DFT results

- rhodium(III) oxide hydroxide (space group Pmn2$_{1}$, no. 31): r2SCAN distance between the nearest oxygen and hydrogen atoms 1.05 angstrom, distance between the nearest rhodium and oxygen atoms 2.02 angstrom
- glassy Al$_{2}$O$_{3}$-HfO$_{2}$-Y$_{2}$O$_{3}$-TiO$_{2}$ (molar ratio 31.7:36:12.2:20.1): r²SCAN with HSE06's shift (remark: a learned potential made the glass) calculated Tauc gap 4.460 eV, n at 633 nm 1.936
- Bi$_{3}$Ir$_{3}$O$_{14}$RhZr (space group R$\bar{3}$m, no. 166): PBEsol bulk elastic modulus 212 GPa
- BiInO$_{4}$ (space group P2/c, no. 13): r²SCAN + SOC (remark: The undoped crystal's own electrons and holes change the coefficient by 10 μV/K or more up to 10¹⁹ per cm³ at 300 K, up to 10²⁰ at 600 K and up to 10²¹ at 900 K, and the second set's often at heavier doping and lower temperature too. Those values, of which some even have their sign reversed, hang on the gap, and on giving electrons and holes the same relaxation time. r2SCAN usually makes a gap too narrow. HSE06 gives these bands a gap of 1.16 eV) Seebeck coefficient S of the undoped material at 300 K -338 μV/K, Seebeck coefficient S of the undoped material at 600 K -167 μV/K, Seebeck coefficient S of the undoped material at 900 K -130 μV/K
- C$_{11}$H$_{14}$BCoF$_{4}$ (space group Cc, no. 9): r²SCAN+rVV10 distance between the nearest carbon and hydrogen atoms 1.08 angstrom, distance between the nearest boron and fluorine atoms 1.40 angstrom, distance between the nearest cobalt and carbon atoms 2.01 angstrom
- Bi$_{2}$CaMg (space group I4/mmm, no. 139): r²SCAN+rVV10 L* value 68, CIELAB a* (+ red, − green) -5, colour coordinate b* -12, C* 13
- La$_{3}$MoO$_{7}$ (space group Pmn2$_{1}$, no. 31): r²SCAN+U density 6.33 g/cc, formation energy with respect to competing phases 6 meV atom⁻¹
- Cd$_{4}$Ce$_{6}$Pd$_{13}$ (space group Im$\bar{3}$m, no. 229): r2SCAN distance between the nearest palladium and cadmium atoms 2.77 angstrom, distance between the nearest cerium and palladium atoms 2.92 angstrom
- β-platinum diiodide: r²SCAN+rVV10 K/μ 1.63, longitudinal sound velocity 2.08 km s⁻¹, S-wave velocity V$_{S}$ 1.21 km s⁻¹, average sound speed v$_{avg}$ 1.34 km s⁻¹, Debye temperature 125 K, minimum phonon thermal conductivity 0.25 W/(m K)
- AcCaO$_{6}$Pu (space group P$\bar{3}$1c, no. 163): HSE06 calculated E$_{g}$ 3.20 eV
- α-TiNBr (space group Pmmn), N on Br's site, in equilibrium with the phases into which the crystal would decompose: r²SCAN+rVV10 with HSE06 band edges (remark: further charges may be stable) defect formation energy ΔH$_{D}$,q (q = +1, E$_{F}$ = E$_{V}$) 2.62 eV, defect formation energy ΔH$_{D}$,q (q = 0, E$_{F}$ = E$_{V}$) 3.80 eV, defect formation energy ΔH$_{D}$,q (q = -2, E$_{F}$ = E$_{V}$) 5.36 eV
- CoGeNS$_{2}$ (space group Pmm2, no. 25): r²SCAN+rVV10 ΔH$_{f}$ -0.27 eV atom⁻¹
- Ca$_{2}$CdHgS$_{4}$ (space group I$\bar{4}$2m, no. 121): r²SCAN+rVV10 with independent particles and HSE06's gap, where absorption reaches 1 per μm (remark: by direct transitions alone, 0.13 eV above the indirect gap) threshold energy hν for an absorption coefficient of 1 per micron 2.71 eV
- CsGeH$_{3}$ (space group Pnma, no. 62): r2SCAN V/N 21.7 Å³ per atom
- alpha-arsenic(III) telluride, Zr-for-Te substitution (site 1 of 3), on 1 of 18 sublattice sites: HSE06 calculated HOMO-LUMO energy gap ΔE$_{HL}$ 0.000 eV
- LuN$_{2}$ (space group Fm$\bar{3}$m, no. 225), lattice parameters set to NpN$_{2}$ values: LDA density of states within about 0.2 eV of the Fermi energy 1.204 states/eV per atom, mean Fermi speed 3.724 10⁵ m/s, c$_{12}$ 309.7 GPa, c$_{44}$ 59.54 GPa
- chalcopyrite BCuS$_{2}$, B vacancy: r²SCAN with HSE06 band edges (0/+) thermodynamic transition level above the valence band edge 0.28 eV, donor ionization energy (0/+) 2.49 eV, (3-/2-) thermodynamic transition level above the valence band edge 1.03 eV, (3-/2-) thermodynamic transition level below the conduction band edge 1.73 eV
- MoICl3 (space group Cc): r²SCAN+U+rVV10 Mo 4d projected DOS at the Fermi level (states/eV per Mo atom) 0.11, I 5p projected DOS at the Fermi level (states/eV per I atom) 0.33, Cl 3p projected DOS at the Fermi level (states/eV per Cl atom) 0.066
- WS2 on arsenene: r²SCAN+rVV10 interface binding energy 14.3 meV/Å^2, separation between the two sheets 3.53 angstrom, interface dipole barrier 0.00391 eV
- Al$_{3}$CdLa$_{4}$ (space group C2/m, no. 12): r2SCAN mean distance d$_{avg}$ of the 4 nearest atoms from the Cd site 2.848 angstrom
- Ag$_{2}$BrCl$_{2}$Cu (space group Cmc2$_{1}$, no. 36): HSE06 calculated E$_{g}$ (direct) 2.36 eV, calculated band gap in the presence of spin-orbit coupling 2.29 eV
- Sc4CoCu3 (space group P4/mmm): PBEsol lattice parameter along the a axis 3.159 angstrom, cell length c 12.86 angstrom, density 5.556 g/cc, mean nearest-neighbor separation 2.739 angstrom, closest atom–atom distance 2.694 angstrom
- LaTa4O12 (space group Im-3m): r2SCAN average net Bader charge per La atom 2.20 e, average net Bader charge per Ta atom 3.09 e, average net Bader charge per O atom -1.21 e
- CuTi$_{5}$ (space group Cmmm, no. 65): HISS calculated E$_{g}$ 0.00 eV